First-principles data

With PBEsol, we obtain for HfNi4Si4Zr in #65 a mean linear thermal expansion coefficient at 300 K of 8.451 10⁻⁶/K, a mean Grüneisen parameter at 300 K of 1.739, a heat capacity at constant pressure at 300 K of 223.0 J/(mol K) and an entropy at 298.15 K of 252.8 J/(mol K).